DFT results

| Crystal | Symmetry | Theory | Remark | Result |
|---|---|---|---|---|
| H1 I2 K1 | I4/mcm, #140 | vdW-DF3-opt1 | - | cell volume V (16 atoms) 516.3 Å³ |
| As1 Au1 Te1 | P2_1/c, #14 | PET-MAD-S 1.6 (machine-learned potential) | - | unit-cell volume (12 atoms) 323.7 Å³ |
| Pt1 S2 Sc6 | P-62m, #189 | r²SCAN | - | conventional cell volume (9 atoms) 171.4 Å³ |
| Co2 Ni2 Sn1 Y1 | Cmmm, #65 | GGA-PBEsol | - | volume of the conventional unit cell (12 atoms) 176.2 Å³; volume per atom 14.68 Å³ |
| C1 Nb2 V1 | P6_3/mmc, #194 | GGA-PBEsol | not the ground state | conventional cell volume 111.2 Å³; number of formula units Z 2 |
| Al6 Co1 Pt1 Ru4 | P4/mmm, #123 | GGA-PBEsol | - | unit-cell volume (Z = 1) 156.6 Å³; volume per atom 13.05 Å³ |
| O4 Pt1 Sr1 Zn1 | P2/m, #10 | r²SCAN | - | volume of the conventional unit cell 96.58 Å³; number of formula units Z 1 |
| Ag2PbO2 (silver plumbite) | C2/c, #15 | r²SCAN | - | cell volume 353.6 Å³; number of formula units Z 4 |
| Ta5Ge3 | I4/mcm | GGA-PBEsol | - | unit cell volume 519.4 Å³; number of formula units Z 4; volume per atom 16.23 Å³ |
| Ag1 Au1 Ba1 Sr1 | F-43m, #216 | r²SCAN | - | cell volume (Z = 4) 491.2 Å³; volume per atom 30.70 Å³ |
| RbH (rubidium hydride) | Pm-3m, #221 | r²SCAN | - | unit cell volume (Z = 1) 45.50 Å³; volume per atom 22.75 Å³ |
| O6 Ta1 Ti1 V2 | R3, #146 | GGA-PBEsol | doubtful | unit cell volume (hexagonal axes, 30 atoms) 308.3 Å³ |
| Mo2 V2 W1 | R-3m, #166 | r²SCAN | - | unit-cell volume (hexagonal axes, 15 atoms) 219.8 Å³; volume per atom 14.66 Å³ |
| Mg2Cd2SeTe3 | Fmm2 | PET-OMAD-S (machine-learned potential) | - | unit cell volume 1024 Å³; number of atoms in the cell 32 |
| Cd2 Cs1 Ga1 Se4 | I-42m, #121 | r²SCAN+D3(BJ)-ATM | - | cell volume V 465.6 Å³; number of formula units Z 2 |
| HfNF | I41md | r²SCAN | - | cell volume V 179.6 Å³; number of formula units Z 4 |
| Al1 Er1 Pt1 | P-62m, #189 | GGA-PBE | - | unit cell volume 175.8 Å³; number of formula units Z 3 |
| ReBr3 (rhenium tribromide) | R-3m, #166 | r²SCAN+rVV10 | - | unit cell volume (hexagonal axes, 72 atoms) 2148 Å³; volume per atom 29.83 Å³ |
| BaVN3 | Cmcm | r²SCAN+SOC | - | volume of the conventional unit cell 312.1 Å³; number of formula units Z 4 |
| Nb1 Sn1 Ti2 | Fm-3m, #225 | GGA-PBEsol | - | unit cell volume (16 atoms) 276.8 Å³ |
| Al4 Co1 Pt3 | R3, #146 | GGA-PBEsol | - | volume of the conventional unit cell (hexagonal axes, 24 atoms) 332.3 Å³ |
| Al1 Cu2 Ta1 | P2_1, #4 | r²SCAN | - | volume of the conventional unit cell (48 atoms) 657.6 Å³; volume per atom 13.70 Å³ |
| Co1 Ir2 Ta1 | I-4m2, #119 | PET-OMat-S (machine-learned potential) | - | unit cell volume (Z = 2) 114.3 Å³; volume per atom 14.29 Å³ |
| Ti4CrN5 | I4/mmm | r²SCAN | - | volume of the unit cell (Z = 2) 188.5 Å³ |